{"compound": "V3SiC", "space_group": "Cmcm", "method": "r2SCAN meta-GGA", "density [g/cm³]": 5.59, "cohesive energy [eV/atom]": 5.89, "states at Fermi level [per eV per atom]": 0.58}
{"compound": "monoclinic CsRbBe2O3", "space_group": "C2/m", "method": "r²SCAN+rVV10", "density [g/cm³]": 3.95, "energy above competing phases [meV/atom]": 33, "cohesive energy [eV/atom]": 4.85}
{"compound": "RbNaMg2H6", "space_group": "Fm-3m", "method": "r2SCAN meta-GGA", "density [g/cm³]": 2.17, "energy above competing phases [meV/atom]": 26, "cohesive energy [eV/atom]": 2.22}
{"compound": "tetragonal Cs2Al[B(OH)4](OH)4", "space_group": "P-4", "method": "r2SCAN meta-GGA", "density [g/cm³]": 3.06, "energy above competing phases [meV/atom]": 14, "cohesive energy [eV/atom]": 4.32}
{"compound": "CsNa2CuO2", "space_group": "Pnnm", "method": "r2SCAN meta-GGA", "density [g/cm³]": 4.03, "energy above competing phases [meV/atom]": 3, "cohesive energy [eV/atom]": 3.28}
{"compound": "triclinic Al2Si3O8F2", "space_group": "P1", "method": "r2SCAN meta-GGA", "density [g/cm³]": 2.86, "energy above competing phases [meV/atom]": 36, "cohesive energy [eV/atom]": 6.27}
{"compound": "cubic CrWF6", "space_group": "Fm-3m", "method": "r²SCAN+U", "density [g/cm³]": 4.66, "energy above competing phases [meV/atom]": 36}
{"compound": "monoclinic ordered Zr0.5Ti0.5Te2", "space_group": "P2/m", "method": "r2SCAN meta-GGA", "density [g/cm³]": 5.86, "energy above competing phases [meV/atom]": 15, "cohesive energy [eV/atom]": 4.17, "states at Fermi level [per eV per atom]": 0.29}
{"compound": "tetragonal Cs5AuBi2", "space_group": "I4/mcm", "method": "r²SCAN+rVV10", "density [g/cm³]": 5.37, "energy above competing phases [meV/atom]": 109, "cohesive energy [eV/atom]": 2.05}
{"compound": "monoclinic TlI3", "space_group": "C2/m", "method": "r²SCAN+rVV10", "density [g/cm³]": 5.83, "energy above competing phases [meV/atom]": 36, "cohesive energy [eV/atom]": 2.03}
{"compound": "alpha-PdCl2", "space_group": "Pnnm", "lab value": "density 4 g/cm³ (orthorhombic, 291 K); PdCl2 (phase not stated): cohesive energy 2.83 eV per atom (heats of formation)", "method": "r²SCAN+rVV10", "density [g/cm³]": 4.38, "energy above competing phases [meV/atom]": 36, "cohesive energy [eV/atom]": 3.01}
{"compound": "tetragonal Gd2O2(SeO4)", "space_group": "I-42m", "method": "r2SCAN meta-GGA", "density [g/cm³]": 6.44, "cohesive energy [eV/atom]": 5.51}
{"compound": "tetragonal TlPb2Te2Br", "space_group": "I4/mmm", "method": "r2SCAN meta-GGA", "density [g/cm³]": 7.35, "energy above competing phases [meV/atom]": 18, "cohesive energy [eV/atom]": 2.91}
{"compound": "Na3InS3", "space_group": "C2/c", "method": "r²SCAN+rVV10", "density [g/cm³]": 2.70, "energy above competing phases [meV/atom]": 17, "cohesive energy [eV/atom]": 3.36}
{"compound": "orthorhombic Pr2Ir3Ge5", "space_group": "Ibam", "system": "spin-unpolarized", "method": "r2SCAN meta-GGA", "density [g/cm³]": 10.86, "states at Fermi level [per eV per atom]": 0.346}
{"compound": "orthorhombic ordered Gd3Mg0.5Zn0.5Al", "space_group": "Cmm2", "method": "DFT (PBE)", "density [g/cm³]": 6.62, "energy above competing phases [meV/atom]": 44, "cohesive energy [eV/atom]": 3.38, "states at Fermi level [per eV per atom]": 1.25}
{"compound": "elpasolite Cs2NaLaCl6", "space_group": "Fm-3m", "lab value": "Cs2NaLaCl6 (elpasolite, Fm-3m): density 3.26 g/cm³ (single crystal, Ce-doped)", "method": "r²SCAN+rVV10", "density [g/cm³]": 3.29, "energy above competing phases [meV/atom]": 17, "cohesive energy [eV/atom]": 4.01}
{"compound": "CaMg4Pb2Ge", "space_group": "P4/mmm", "method": "DFT (PBEsol)", "density [g/cm³]": 5.07, "states at Fermi level [per eV per atom]": 0.36}
{"compound": "NaLiB2O4", "space_group": "R3", "method": "r2SCAN meta-GGA", "density [g/cm³]": 2.43, "cohesive energy [eV/atom]": 5.75}
{"compound": "tetragonal CaFeO2", "space_group": "P-42_1m", "method": "r2SCAN meta-GGA", "density [g/cm³]": 4.26, "energy above competing phases [meV/atom]": 75, "cohesive energy [eV/atom]": 5.39}
{"compound": "monoclinic Li3TaO4", "space_group": "P2/c", "method": "r2SCAN meta-GGA", "density [g/cm³]": 5.93, "energy above competing phases [meV/atom]": -25, "cohesive energy [eV/atom]": 5.72}
{"compound": "rhombohedral H3SBr", "space_group": "R3m", "method": "rev-vdW-DF2", "density [g/cm³]": 2.52, "energy above competing phases [meV/atom]": -43}
{"compound": "hexagonal ScAuSi", "space_group": "P-6m2", "method": "r2SCAN meta-GGA", "density [g/cm³]": 8.46, "cohesive energy [eV/atom]": 4.84, "states at Fermi level [per eV per atom]": 0.12}
{"compound": "cubic NaBaAu4", "space_group": "F-43m", "method": "r2SCAN meta-GGA", "density [g/cm³]": 11.63, "energy above competing phases [meV/atom]": 93, "cohesive energy [eV/atom]": 3.31, "states at Fermi level [per eV per atom]": 0.63}
{"compound": "Sm2MnO4", "space_group": "I4/mmm", "method": "r²SCAN+U", "density [g/cm³]": 7.26, "energy above competing phases [meV/atom]": 104}
{"compound": "tetragonal ordered LiIn0.5Ga0.5Sn", "space_group": "P-4m2", "method": "r2SCAN meta-GGA", "density [g/cm³]": 5.13, "cohesive energy [eV/atom]": 2.75, "states at Fermi level [per eV per atom]": 0.04}
{"compound": "orthorhombic HfONH", "space_group": "Pnma", "method": "r²SCAN+D4", "density [g/cm³]": 9.34}
{"compound": "Ni6Ga2C", "space_group": "Fm-3m", "method": "r2SCAN meta-GGA", "density [g/cm³]": 8.74, "energy above competing phases [meV/atom]": 19, "cohesive energy [eV/atom]": 4.81, "states at Fermi level [per eV per atom]": 0.75}
{"compound": "trigonal HfVW", "space_group": "P3m1", "method": "DFT (PBE)", "density [g/cm³]": 13.13, "energy above competing phases [meV/atom]": 4, "cohesive energy [eV/atom]": 6.81, "states at Fermi level [per eV per atom]": 1.20}
{"compound": "tetragonal Al3NAs2", "space_group": "I-4m2", "method": "DFT (PBEsol)", "density [g/cm³]": 3.829, "mean distance to the nearest neighbour [Å]": 2.213, "lattice constant a [Å]": 3.743, "lattice constant c [Å]": 15.15, "mean distance from the N site to its 4 nearest neighbours [Å]": 2.031}
{"compound": "tetragonal Ti8MoIr", "space_group": "P4/n", "method": "r2SCAN meta-GGA", "density [g/cm³]": 6.79, "energy above competing phases [meV/atom]": 19, "cohesive energy [eV/atom]": 5.29, "states at Fermi level [per eV per atom]": 1.33}
{"compound": "Cu6I5Cl", "space_group": "P3m1", "method": "r²SCAN+rVV10", "density [g/cm³]": 5.83, "cohesive energy [eV/atom]": 3.01}